Calculated properties

Task: estimate the DFT (LDA) result for Hf₂AlN [R3̄m].
Answer: electronic DOS in a window of about ±0.2 eV centered on the Fermi energy 0.332 states/eV per atom and average Fermi velocity 5.120 10⁵ m/s

Q: What does DFT (r2SCAN) give for KO₄H₄F [Pbca]?
A: The F 2p PDOS per atom integrated over occupied states is 5.7 and the F 2p-band center vs. VBM (occupied states) is -2.37 eV.

Q: What does DFT-PBEsol give for ordered Na₀.₅Li₁.₅O [Pn3̄m]?
A: The D_calc is 2.108 g/cm^3, the mean NN distance is 2.132 Å, the unit-cell parameter a is 4.925 Å, the avg. distance from Li to its 4 NNs is 2.132 Å and the avg. distance from Na to its 4 NNs is 2.132 Å.

Task: estimate the PET-OMAD-S (machine-learned potential) result for Pd₃In [Pm3̄m] (+2% [001] uniaxial strain).
Answer: lowest optical-branch frequency at the BZ center (negative for an imaginary mode) 113.9 cm⁻¹

Task: estimate the DFT (r2SCAN) result for BaPd₄Ga₆ [P6̄m2].
Answer: ε_2^inter(0.5 eV) 106, ε_2^inter(0.75 eV) 80, ε_2^inter(1 eV) 49, ε_2^inter(1.25 eV) 29, ε_2^inter(1.5 eV) 25 and ε_2^inter(2 eV) 15

Q: What does DFT (r2SCAN) give for the (230) surface of Mg4TeSe3 [Pmn21]?
A: The E_surf is 0.46 J m-2.

Task: estimate the DFT (r2SCAN) result for NbRhAs [Pnma].
Answer: ⟨V_Bader⟩(Nb) 14.3 Å³, ⟨V_Bader⟩(Rh) 16.1 Å³ and ⟨V_Bader⟩(As) 15.8 Å³

Q: What does DFT (r2SCAN) give for Y₂O₂S [P6₃/mmc]?
A: The incompressibility is 127 GPa.

Task: estimate the hybrid DFT (HSE06) result for AgAlO₂ [Pna2₁] (-3.6% biaxial strain parallel to (001), zero out-of-plane strain).
Answer: calculated lowest direct bandgap 2.711 eV

Task: estimate the DFT (r2SCAN) result for FeIr3Zn2 [Cmmm].
Answer: N(E_F) with SOC 0.36 per eV per atom and cohesion energy calculated with SO coupling 4.65 eV atom⁻¹

Task: estimate the r2SCAN+rVV10 result for Li₂SrPbCl₆ [R3].
Answer: m_e* in the ab plane 1.1 m_0 and electron effective mass m_e* along the c direction 0.53 m_0

Q: What does DFT-PBEsol give for a (110) film of CrMnAl₂ (thickness ≈ 10 Å, In substituted for the outermost Al)?
A: The mean NN distance is 2.387 Å, the separation of the outermost nuclei along the surface normal is 9.612 Å and the shortest interatomic distance between a substituted site and the remainder of the film is 2.648 Å.

Task: estimate the hybrid DFT (HSE06) result for neutral In on the Ga site (site 2 of 3) in In₃Ga₃AlSb₇ [Cm] (42-site supercell).
Answer: calculated largest energy gap near the Fermi level 0.303 eV and calculated energy separation between the highest filled and lowest empty states 0.303 eV

Task: estimate the DFT (r2SCAN) result for Dy₂CF₂ [P3̄m1].
Answer: density-of-states mass of conduction electrons 1.3 m_0, CB effective density of states at room temperature 3.9e+19 per cm³, ΔE to next CB 3.04 eV, hole eff. mass 2.3 m_0, hole density-of-states effective mass 8.1 m_0 and hole effective density of states (Nv) at room temperature 5.8e+20 per cm³

Task: estimate the DFT (r2SCAN) result for a neutral O vacancy in γ-Ca2SiO4 [Pnma] (site 8d at 0.16 0.56 0.3, O-rich).
Answer: energy of formation with atoms fixed at their unrelaxed positions 6.53 eV and change in total magnetization 0.0 μ_B

Task: estimate the HSEsol+SOC result for Ti₃TaC₃ [Cmcm] ((010) in-plane biaxial strain of -0.8%).
Answer: calculated bandgap 0.00 eV

Task: estimate the PBEsol+SOC result for Mn4FePtNi4 [P4mm].
Answer: electronic DOS in a window of about ±0.2 eV centered on the Fermi energy 0.882 states/eV per atom, maximum local spin moment 3.433 μ_B and maximum on-site orbital magnetic moment (absolute value) 0.074 μ_B

Q: What does r2SCAN+U+rVV10 give for RbNiRhBr₆ [P312]?
A: The Rb 4p PDOS per atom integrated over occupied states is 6.0, the Rb 4p-band center vs. VBM (occupied states) is -10.00 eV, the Ni 3d PDOS per atom integrated over occupied states is 8.3, the Ni 3d-band center vs. VBM (occupied states) is -3.61 eV, the Rh 4d PDOS per atom integrated over occupied states is 7.8 and the Rh 4d-band center vs. VBM (occupied states) is -1.91 eV.

Task: estimate the hybrid DFT (HSE06) result for Fe in an interstitial position in a-Al₀.₄O₀.₆ (remark: this method missed its lab check; a learned potential made the glass).
Answer: std. dev. over sites, vertical level vs. VBM, +3 → +2 0.35 eV, std. dev. over sites, vertical level vs. VBM, +2 → +1 0.43 eV, std. dev. over sites, vertical level vs. VBM, +1 → +2 0.60 eV and std. dev. over sites, vertical level vs. VBM, 0 → +1 0.42 eV

Task: estimate the DFT (r2SCAN) result for Hf₂Os₆B [Fm3̄m].
Answer: D_calc 19.15 g/cm^3, decomposition energy ΔE_d (compound minus competing phases) 155 meV atom⁻¹, cohesive energy 7.80 eV atom⁻¹ and electronic density of states at the Fermi level N(E_F) 1.25 per eV per atom

Q: What does r2SCAN+U give for CoBO3 [P-1]?
A: The cobalt electric field gradient (V_zz) is 13.9 ×10²¹ V/m², the η of the EFG at Co is 0.09, the magnitude of e²qQ/h at the Co site is 141 MHz, the highest NQR transition frequency for Co is 30.2 MHz, the boron electric field gradient (V_zz) is 2.75 ×10²¹ V/m² and the η of the EFG at B is 0.05.

Task: estimate the DFT (r2SCAN) result for Ti₃CoZn₂ [P4/mmm].
Answer: unscreened Drude plasma frequency ħω_p 2.51 eV, unscreened plasma energy (minimum over polarisation directions) 2.17 eV, lowest plasmon energy 15.05 eV, absorptance averaged over the solar spectrum in the opaque limit 47 %, VLT (10 nm film) 22 % and spectral width of the indefinite-permittivity range 0.00 eV

Task: estimate the DFT-PBEsol result for Se incorporated on the Ag sublattice in stannite Ag₂ZnSnS₄ (1 of 10 replaced).
Answer: substitution energy E_sub 1.88 eV

Q: What does r2SCAN+rVV10 give for Mg₃WP₄ [P3̄]?
A: The magnetization M is 0.00 μ_B/atom.